DFT results

Q: What does r²SCAN+rVV10 give for a MoS₂/SiH van der Waals heterostructure?
A: The binding energy per unit area is 9.92 meV Å⁻², the interlayer spacing is 2.69 angstrom and the interface dipole (ID) is 0.0348 eV.